At the r2SCAN level, pyrochlore O7Sm2Ti2 shows a high-frequency dielectric constant ε_∞ (r2SCAN) of 5.50.
According to r2SCAN, monoclinic Cl2S3Tl8 (space group C2/m) has a high-frequency dielectric constant ε_∞ (r2SCAN) of 8.27.